Calculated properties

According to PBE, LaSbTe (#62) has a density ρ of 6.75 g cm⁻³, a decomposition energy (negative if stable) of 25 meV atom⁻¹ and an E_coh per atom of 4.37 eV/atom.